Crystal & Symmetry & Method & Remark & Net magnetic moment per formula unit [μB] \\
\hline
La2Rh3Si5 & Ibam & r²SCAN & - & 0.00 \\
UZr4N5 & I4/m & r²SCAN & the magnetic order is undecided & 0.00 \\